Calculated properties

Calculations on Ga2 In2 Se3 Te1 (space group R3m) with PBE+D3(BJ) yield a volume of the unit cell (hexagonal axes) of 672.1 Å³, a number of atoms in the cell of 24 and a volume per atom of 28.01 Å³.

Calculations on Ba2 Li1 Sb3 (space group I4mm) with r2SCAN+rVV10 yield a volume of the unit cell (Z = 2) of 380.6 Å³.

Calculations on Cu4 Fe5 Pt1 (space group P4/mmm) with PET-OMat-S (machine-learned potential) yield a conventional cell volume (10 atoms) of 123.2 Å³ and a volume per atom of 12.32 Å³.

Calculations on Nb2GaC (space group R3m) with LDA yield a unit cell volume (hexagonal axes) of 165.5 Å³ and a number of formula units Z of 3.

Calculations on S3 Se3 Sn2 Ti1 (space group P3m1) with PET-OMAD-S+D3(BJ) (machine-learned potential) yield a unit cell volume of 190.1 Å³ and a number of atoms in the cell of 9.

Calculations on Au1 Ga4 Pd1 Sc2 (space group Amm2) with TM yield a cell volume V of 270.0 Å³, a number of atoms in the cell of 16 and a volume per atom of 16.87 Å³.

Calculations on Cs2 Li4 Se1 Te2 (space group I4/mmm) with r2SCAN yield a volume of the unit cell of 526.7 Å³ and a number of formula units Z of 2.

With HSE06, we obtain for C1 Ge1 Si5 Sn1 (space group Pmm2) a unit-cell volume of 152.1 Å³ and a number of formula units Z of 1.

Calculations on half-Heusler MgAuSn (space group F4̄3m) with MS0 yield a unit-cell volume (Z = 4) of 261.9 Å³.

With r2SCAN, we obtain for Ni1 Si2 Sr1 (space group R3̄m) a unit-cell volume (hexagonal axes, 12 atoms) of 227.1 Å³.

Calculations on As1 Ba1 O6 V1 (space group P312) with MS0 yield a cell volume V (9 atoms) of 125.0 Å³.

Calculations on Cd1 Cl2 F2 Rb2 (space group I4/mmm) with SevenNet-0 (machine-learned potential) yield a unit-cell volume (14 atoms) of 352.9 Å³ and a volume per atom of 25.21 Å³.

Calculations on Al2 Ga2 P3 Sb1 (space group Cm) with PBEsol+D3 yield a cell volume of 352.7 Å³, a number of formula units Z of 2 and a volume per atom of 22.05 Å³.

With r2SCAN+rVV10, we obtain for In1 Sb1 Se1 (space group P3m1) a conventional cell volume (6 atoms) of 188.9 Å³ and a volume per atom of 31.49 Å³.

With LDA, we obtain for Ge2 K1 La1 O6 (space group Imm2) a volume of the conventional unit cell (20 atoms) of 213.4 Å³ and a volume per atom of 10.67 Å³.

With r2SCAN, we obtain for Au1 Rh2 Y6 (space group Immm) a cell volume V of 909.7 Å³ and a number of formula units Z of 4.

With r2SCAN+U, we obtain for Co1 O7 P2 (space group P2₁/c) a unit cell volume of 456.4 Å³ and a number of atoms in the cell of 40.

Calculations on Ba1 Ca1 S4 (space group P2/c) with r2SCAN yield a volume of the conventional unit cell of 319.6 Å³ and a number of formula units Z of 2.

Calculations on Pb1 S2 Zn1 (space group I4̄2d) with r2SCAN yield a unit cell volume of 378.3 Å³ and a number of atoms in the cell of 16.

With r2SCAN, we obtain for Mn1 Na3 Rh3 S8 (space group R3̄m) a cell volume V (hexagonal axes) of 841.5 Å³ and a number of formula units Z of 3.

With MACE-MPA-0 (machine-learned potential), we obtain for Al8 Ca1 Cd1 O14 (space group C2) a unit-cell volume (48 atoms) of 610.0 Å³.

Calculations on Mg1 Se2 Sn4 Te3 (space group R3m) with PBEsol yield a volume of the conventional unit cell (hexagonal axes) of 843.4 Å³, a number of atoms in the cell of 30 and a volume per atom of 28.11 Å³.

With PBEsol, we obtain for Ge1 Si1 (space group Pmna) a unit cell volume of 170.4 Å³, a number of formula units Z of 4 and a volume per atom of 21.29 Å³.

Calculations on Ta1 Ti1 W2 (space group F4̄3m) with TPSS yield a unit cell volume (Z = 4) of 259.0 Å³.

With r2SCAN+SOC, we obtain for MoRh3Zn2 (space group P4/mmm) a unit cell volume (6 atoms) of 82.29 Å³ and a volume per atom of 13.72 Å³.

With PBE, we obtain for Bi2 Ir1 (space group P2₁/c) a conventional cell volume of 313.8 Å³, a number of atoms in the cell of 12 and a volume per atom of 26.15 Å³.

With r2SCAN, we obtain for O8 Pt3 Zn2 (space group R3̄m) a unit cell volume (hexagonal axes, 39 atoms) of 450.1 Å³ and a volume per atom of 11.54 Å³.

Calculations on ZrTaF6 (space group Fm-3m) with LDA yield a unit cell volume of 545.7 Å³, a number of atoms in the cell of 32 and a volume per atom of 17.05 Å³.

Calculations on Cu1 S2 Sb1 (space group R3m) with PET-OMAD-S (machine-learned potential) yield a unit-cell volume (hexagonal axes) of 255.3 Å³ and a number of formula units Z of 3.

Calculations on Be3HgZn2Te6 (space group Cm) with PBEsol yield a unit cell volume (Z = 2) of 621.0 Å³.

With r2SCAN, we obtain for Hf4 N4 Zr1 (space group I4/m) a unit-cell volume (18 atoms) of 233.3 Å³.

Calculations on Ge1 O4 Si1 (space group P2₁) with MACE-MPA-0 (machine-learned potential) yield a unit-cell volume of 190.4 Å³ and a number of atoms in the cell of 12.